{"formula": "InTe", "sg": "Fm-3m", "xc": "MS-PBEl", "electronic density of states near the Fermi level (within about 0.4 eV) [states/eV per atom]": 0.436}
{"formula": "Mg2(BO3)(OH)", "sg": "No. 4", "case": "(1 0 0) slab", "xc": "r2SCAN+rVV10", "surface ionization potential (IP) [eV]": 6.0}